| formula | space group | method | result |
|---|---|---|---|
| cubic potassium metaniobate | Pm-3m | DFT-PBE | cell volume (5 atoms) 65.21 Å³ |
| CeNi2Al3 | P6/mmm | PBE+D3 | cell volume 94.56 Å³; number of atoms in the cell 6 |
| tetragonal La4N4Ni | I4/mmm | DFT-PBEsol | cell volume (Z = 2) 310.1 Å³ |
| monoclinic GeO7Sc2Si | Cm | DFT-PBEsol | cell volume (22 atoms) 261.9 Å³ |
| La2Rh3Ni | R-3m | DFT-PBEsol | cell volume (hexagonal axes, Z = 3) 315.0 Å³ |
| U2NiSi3 | Fmmm | DFT-r2SCAN | cell volume (48 atoms) 898.1 Å³ |
| monoclinic BaBr6CdCs2 | P21/c | r²SCAN+rVV10 | cell volume (Z = 2) 770.4 Å³; volume per atom 38.52 Å³ |
| orthorhombic Al2In2P3Sb | Amm2 | DFT (LDA) | cell volume (16 atoms) 388.4 Å³ |
| In3AlSe3S | P1 | rev-vdW-DF2 | cell volume 222.2 Å³; number of formula units Z 1 |
| tetragonal AlGeNd | I41md | SevenNet-l3i5 (machine-learned potential) | cell volume (12 atoms) 269.7 Å³ |
| In2Al4As3PSb2 | C2 | DFT-HSE06 | cell volume (24 atoms) 627.6 Å³ |
| cubic AuCa6Sr2 | Fm-3m | DFT-r2SCAN | cell volume 1543 Å³; number of formula units Z 4 |
| chalcopyrite magnesium germanium diarsenide | - | DFT-PBEsol | cell volume (Z = 4) 393.6 Å³ |
| dimorphite (As4S3) | Pnma | r²SCAN+rVV10 | cell volume (Z = 4) 741.4 Å³ |
| orthorhombic In3Ni3Rh3ScY2 | Imm2 | DFT-r2SCAN | cell volume (Z = 2) 408.4 Å³ |
| monoclinic AgBiO2 | P21/m | DFT-r2SCAN | cell volume 145.6 Å³; number of atoms in the cell 8 |
| rhombohedral CMgTm2 | R-3m | DFT-r2SCAN | cell volume (hexagonal axes) 268.6 Å³; number of atoms in the cell 12 |
| tetragonal Ge2NbO8Y | I-4m2 | DFT (LDA) | cell volume 284.3 Å³; number of formula units Z 2; volume per atom 11.84 Å³ |
| monoclinic Ba2I2SSe | C2 | PET-OMat-S (machine-learned potential) | cell volume 480.4 Å³; number of formula units Z 2; volume per atom 40.03 Å³ |
| tetragonal O8SSc8Te3 | P4/mmm | DFT-PBEsol | cell volume 307.0 Å³; number of formula units Z 1 |
| filled skutterudite CaFe4Sb12 | - | HSE06+D3 | cell volume 741.9 Å³; number of atoms in the cell 34 |
| MnP-type rhodium monogermanide | - | PET-MAD-S 1.6 (machine-learned potential) | cell volume 122.2 Å³; number of formula units Z 4 |
| orthorhombic CoGeNiSi | Pmn21 | DFT-PBE | cell volume 101.4 Å³; number of formula units Z 2 |
| cubic CoHf4Ir3Sb4 | P-43m | MACE-MPA-0 (machine-learned potential) | cell volume (12 atoms) 246.1 Å³ |
| Hf2Ir2BiSb | P-4m2 | SCAN+rVV10 | cell volume 123.9 Å³; number of atoms in the cell 6 |
| ZrTaN2 | Pmma | HSEsol+SOC | cell volume 87.30 Å³; number of formula units Z 2 |
| rhombohedral Pb5Se4Te | R-3m | HISS | cell volume (hexagonal axes) 902.4 Å³; number of formula units Z 3 |
| monoclinic CdI5La | C2/m | HSE06+D3 | cell volume 1009 Å³; number of atoms in the cell 28 |
| orthorhombic Mo5Nb2 | Fmmm | CHGNet 0.3.0 (machine-learned potential) | cell volume 462.5 Å³; number of atoms in the cell 28 |
| triclinic arsenious sulfide | P-1 | HSE06+D3 | cell volume 842.8 Å³; number of atoms in the cell 40 |
| cubic AgAu4Sn | F-43m | DFT (LDA) | cell volume 451.9 Å³; number of atoms in the cell 24 |
| Na2CdGeO4 | Pmn21 | DFT-HSE06 | cell volume (16 atoms) 232.6 Å³; volume per atom 14.54 Å³ |